First-principles data

## Pt₃W₂ (I4/mmm), constrained to the V₂Pt₃ lattice
BEEF-vdW results
DOS within ~0.2 eV of EF: 0.833 states/eV per atom

## SnSc₂BaO₆ (P4/mmm), constrained to the BaAl₂SnO₆ lattice
rSCAN results
DOS within ~0.2 eV of EF: 0.201 states/eV per atom

## HfNi2Si2 (I4/mmm)
HSE06 hybrid DFT results
DOS within ~0.2 eV of EF: 0.316 states/eV per atom

## In5Sn2 (C2/m), +1.5% uniaxial strain along [100]
DFT-LDA results
remark: doubtful
DOS within ~0.2 eV of EF: 0.457 states/eV per atom

## HgNiYGe₂ (I4̄m2)
DFT-LDA results
DOS within ~0.2 eV of EF: 0.248 states/eV per atom

## InCd₃ (Pm3̄m)
r2SCAN meta-GGA results
DOS within ~0.2 eV of EF: 0.314 states/eV per atom
Fermi velocity averaged over the Fermi surface: 14.25 10⁵ m/s
Drude plasma energy ħω_p averaged over directions: 9.536 eV
orientationally averaged ρλ figure of merit: 8.539 10⁻¹⁶ Ω m²

## (110)-oriented TiSc₄N₅ surface (I4/mmm), 4.4 Å slab
r2SCAN meta-GGA results
DOS within ~0.2 eV of EF: 0.196 states/eV per atom

## Ir₇Ru (Fm3̄m)
DFT (PBEsol) results
remark: doubtful
DOS within ~0.2 eV of EF: 0.953 states/eV per atom

## EuSe₂ (P4/nmm)
r2SCAN meta-GGA results
DOS within ~0.2 eV of EF: 1.281 states/eV per atom
electron spin polarization in an energy window around EF: 88.24 %
maximum spin magnetic moment on a single atom: 6.272 Bohr magnetons

## In₅Lu₃ (Cmmm)
r2SCAN+SOC results
DOS within ~0.2 eV of EF: 0.441 states/eV per atom

## Ca2CuZn6 (P-3m1)
optB88-vdW results
remark: doubtful
DOS within ~0.2 eV of EF: 0.427 states/eV per atom

## PtW₃ (Pm3̄n), (001) in-plane biaxial strain of +2%, no out-of-plane cell relaxation
TM results
DOS within ~0.2 eV of EF: 0.938 states/eV per atom
energy relative to the unstrained structure: 28.94 meV atom⁻¹
mean in-plane stress (negative in compression): 14.17 GPa